AlB3N4 (Cm, No. 8) was studied in r2SCAN+rVV10, where its m_h* (harmonic average over directions) equals 1.520 m0, its modulus of rigidity (Hill average) equals 87.77 GPa, its Hill Young's modulus E_H equals 231.0 GPa, its ν_H equals 0.316 and its longitudinal sound velocity v_l (polycrystalline) equals 10.73 km s⁻¹.

Within r2SCAN, the V_{O}× defect in ilmenite-type MnGeO3 (R-3, No. 148) is found to have a total magnetic moment difference (cell with one vacancy minus perfect cell) of 0.00 μB.

Within optPBE-vdW, Zr2TiCu3 (P4/mmm, No. 123) is found to have a magnetic moment of 0.07 Bohr magnetons per atom.

Within HSE06, the V_{O} defect in ordered Cd0.2Zn0.8O (I-4m2, No. 119) (site 4f at 0 0.5 0.06) (remark: further charges may be stable) is found to have a trap level E_t − E_v (2+/0) of 0.97 eV and a trap depth E_c − E_t (2+/0) of 0.92 eV.

Within r2SCAN+rVV10, BaPb2Cl6 (P-31m, No. 162) is found to have an energy above hull (E_hull) of 102 meV atom⁻¹, a cohesive energy of 3.70 eV per atom, a crystallographic density D_x of 4.14 g/cm^3 and a spin-orbit-corrected formation energy per atom of -1.813 eV per atom.

ScMgPtAg (F-43m, No. 216) was studied in r2SCAN, where its nearest-neighbour Mg–Pt distance equals 2.84 Å and its nearest-neighbour Sc–Ag distance equals 2.84 Å.

Within r2SCAN shifted to the HSE06 gap, Ag2InBS4 (I-4) is found to have a computed onset energy in excess of the band gap E_g of 0.32 eV, a direct-transition absorption onset at α = 10 × 10⁴ cm⁻¹ of 3.27 eV, a linear absorption coefficient (direct transitions, 589 nm) of 0.00 per μm and a limiting efficiency of a 0.5-micrometre-thick solar cell based on the direct absorption spectrum of 11.4 %.

Within r2SCAN+rVV10, a-Hf–Al–Nb–Zr–O (17.7 at.% Hf, 6.4 at.% Al, 5.7 at.% Nb, 3.7 at.% Zr and 66.6 at.% O) (remark: a learned potential made the glass) is found to have a dens. of 7.198 g/cm^3, a Young's modulus (Y) of 133.873 GPa, an average coordination number of the cations of 6.095, an average nearest-neighbor bond length of 2.049 Å and a per-atom formation energy of -3.465 eV per atom.

Within r2SCAN, Cu2ZnO4 (R3m, No. 160) (at 300 K) is found to have a κ_L of 17 W/m-K, an isotopically pure lattice thermal conductivity of 17 W/m-K, a κ_ph with boundary scattering for 100 nm grains of 8.4 W/m-K, a phonon thermal diffusivity D_ph of 5.3 mm²/s, a volumetric heat capacity at constant volume of 3.25 MJ/(m³ K) and a C_v-weighted anharmonic phonon linewidth as % of frequency of 1.4.

MgFeSnO4 (Imma, No. 74) was studied in r2SCAN+U, where its CBM effective mass equals 0.36 m0.

Within r2SCAN with HSE06 band edges, Sr vacancy in SrAgP (P63/mmc) (in the growth that favours it most) is found to have an E_f(q = 0, E_F = E_VBM) of 1.20 eV, an E_f(q = -1, E_F = E_VBM) of 1.21 eV and an E_f(q = -2, E_F = E_VBM) of 1.23 eV.

Within r2SCAN, gold-197 Mössbauer spectra of YScAuZn (F-43m, No. 216) is found to have a nuclear quadrupole splitting of Au of 0.00 mm/s.

The (10-10) surface of Ba2MgIn6 (P-3m1) (ending in In over Ba) was studied in r2SCAN, where its workfunction equals 2.91 eV.

BaPbIn2Br6 (R3) was studied in r2SCAN with spin–orbit coupling, where its VB spin splitting equals 42 meV, its valence-band spin-splitting coefficient α equals 0.30 eV Å, its spin splitting Δ_CB equals 34 meV and its CB spin-splitting coefficient α equals 0.28 eV Å.

Within r2SCAN, Cs2RaP2O6 (R-3m, No. 166) is found to have an n-type DOS effective mass of 0.59 m0, a N_c at 300 K of 1.1e+19 per cm³, a gap to the next-higher conduction band of 0.75 eV, a hole effective mass m_p* of 1.7 m0, a m_dh* of 3.5 m0 and a valence-band effective DOS at 300 K of 1.6e+20 per cm³.

Within r2SCAN+rVV10, a C18H32MnN2O8P2(010) slab (P-1, No. 2) (outermost layer H, subsurface H, CH (out of CH2O), 2 H (out of C2H3), H, C2H (out of C2H3), CO, HO (out of CH2O), H, P and 2 H) is found to have a surface energy per unit area of 0.22 J/m^2.

The S_{N} defect in C12H16CaK2N12O16 (C2/m, No. 12) (site 4g at 0 0.15 0) was studied in HSE06, where its trap level E_t − E_v (+/-) equals 4.06 eV and its trap depth E_c − E_t (+/-) equals 2.15 eV.

Within r2SCAN+rVV10, CsBeUS4 (P21/m, No. 11) is found to have a magnitude of the U spin magnetic moment with spin-orbit coupling of 1.06 μB.

Cu3B2P2O9(HPO4)(OH)2 (Cc) was studied in r2SCAN, where its CBM effective mass equals 7.70 m0.

Ti2Cr (I4/mmm) was studied in r2SCAN, where its unscreened Drude ħω_p equals 2.95 eV, its lowest plasmon frequency equals 8.66 eV, its solar absorptance of an opaque sample equals 45 %, its luminous transmittance of a 10 nm thick film equals 21 % and its average interband contribution to Im(ε) in the 800–2500 nm range equals 32.

Within r2SCAN and r2SCAN+rVV10, AgAlGeSe4 (I-4) is found to have an ε_s of 9.4.

Within r2SCAN, ordered Ge0.5Si0.5S2 (I-4, No. 82) is found to have a mean onsite force constant of the germanium atoms of 257 N/m, a mean onsite force constant of the silicon atoms of 305 N/m and a mean onsite force constant of the sulfur atoms of 164 N/m.

Pd4Au (Immm, No. 71) was studied in r2SCAN, where its bare plasma frequency ω_pl equals 5.45 eV, its rms Fermi velocity ⟨v_F²⟩^(1/2) equals 3.69 ×10⁵ m/s, its interconnect figure of merit ρλ equals 8.67 ×10⁻¹⁶ Ω m², its minimum plasma frequency equals 5.16 eV, its max. plasma freq. equals 5.87 eV and its product of bulk resistivity and mean free path (ρ_0λ) along the optimal axis equals 7.05 ×10⁻¹⁶ Ω m².

The Ga_{Au} defect (11-fold site) in Au2Zn3Sn2 (P63/mmc, No. 194) (1 in 12) was studied in HSE03, where its D(E) averaged from about 0.4 eV below to about 0.4 eV above E_F equals 0.299 states/eV per atom.

Within r2SCAN, Na6Be8O11 (P-1) is found to have an ε_s of 9.7.

Ti2VSi2Ge (Cmmm, No. 65) was studied in SG4, where its formation enthalpy equals -0.56 eV per atom.

the Si(001)–LuSi interface, with Ir segregation was studied in r2SCAN, where its interfacial energy σ equals 0.69 J/m^2.

Electrons in the conduction band of Ga4BiAs3 (Amm2, No. 38) was studied in HSE06 with spin–orbit coupling, where its peak τ-scaled power factor σS²/τ at 300 K equals 4.0 ×10¹⁰ W/(m K² s), its peak τ-scaled power factor σS²/τ at 600 K equals 16 ×10¹⁰ W/(m K² s) and its peak τ-scaled power factor σS²/τ at 900 K equals 35 ×10¹⁰ W/(m K² s).

Nb7V2O9 (P4/mmm, No. 123) (double counting: following, bands: r2scan, kelvin: 600) was studied in r2SCAN+DMFT at 600 K, where its magnetic-ion contribution to the states at the poorer edge of the DMFT gap (0 if there is no gap or a wide band sets it) equals 0.00 %.

C on As's site in FeAs4 (C2221) (site 8c at 0.22 0.48 0.7, in the growth that favours it most) was studied in r2SCAN with HSE06 band edges, where its E_f(q = 0, E_F = E_VBM) equals 3.69 eV and its E_f(q = -1, E_F = E_VBM) equals 3.70 eV.

Within PBEsol, NaLi3Se2 (P-4m2) (remark: doubtful) is found to have a direction-averaged lattice contribution to the thermal conductivity at 300 K of 2.528 W/m-K, a κ_L (⊥ c, 300 K) of 2.749 W/m-K, a c-axis lattice thermal conductivity at 300 K of 2.086 W/m-K and a Tr(κ_L)/3 at 300 K with zero isotopic mass variance of 2.564 W/m-K.

Within r2SCAN, NbCoAl (Pnma, No. 62) is found to have a magnetic moment of 0.00 Bohr magnetons per atom.